PbCrPaO6 in P312 by r²SCAN → calculated band gap 1.30 eV